Simulation summary

formula, symmetry, functional, result
C9H4CoN2O4, P21/c, r²SCAN+rVV10 shifted to the HSE06 gap, refractive index at 589 nm (at 15° from c) 1.69; refractive index at 589 nm (along b) 1.82; refractive index at 589 nm (at 48° from a) 2.02
K2Li3F5, Amm2, r²SCAN shifted to the HSE06 gap, refractive index at 589 nm (along a) 1.39; refractive index at 589 nm (along b) 1.38; refractive index at 589 nm (along c) 1.38
MnZnP2O7, "P21/c, no. 14", r²SCAN+U shifted to the HSE06 gap, refractive index at 589 nm (nearly perpendicular to the ab plane) 1.68; refractive index at 589 nm (at 7° from a) 1.70; refractive index at 589 nm (along b) 1.71
PbAgCsF6, "P312, no. 149", r²SCAN shifted to the HSE06 gap, refractive index at 589 nm (across c) 1.51; refractive index at 589 nm (along c) 1.48
NH4Y(C2O4)(SO4)·H2O, "P21/c, no. 14", r²SCAN+rVV10 shifted to the HSE06 gap, refractive index at 589 nm (along a) 1.65; refractive index at 589 nm (along b) 1.66; refractive index at 589 nm (perpendicular to the ab plane) 1.68
TcNa3KO5, "C2/m, no. 12", r²SCAN shifted to the HSE06 gap, refractive index at 589 nm (along b) 1.75; refractive index at 589 nm (nearly perpendicular to the ab plane) 1.85; refractive index at 589 nm (at 3° from a) 2.06
C7H8ClCuN3O2, "P-1, no. 2", r²SCAN+rVV10 shifted to the HSE06 gap, refractive index at 589 nm (nearly perpendicular to the bc plane) 1.60; refractive index at 589 nm (at 34° from c) 1.84; refractive index at 589 nm (at 55° from b) 2.03
ordered MnI0.5Br1.5, "P-3m1, no. 164", r²SCAN+U+rVV10 shifted to the HSE06 gap, refractive index at 589 nm (across c) 2.08; refractive index at 589 nm (along c) 2.04